Formula, Symmetry, Functional, Wavelength of the reflectance dip [nm], R at the reflectance dip [%]
RhRu2Y5, "I4/mcm, No. 140", r²SCAN, 550, 53
CrMn5V4, "P4/mmm, No. 123", r²SCAN, 470, 45
Pt2Y3Zn, "P4/mmm, No. 123", r²SCAN, 430, 33
Be2H6Yb, "P-1, No. 2", r²SCAN, 470, 10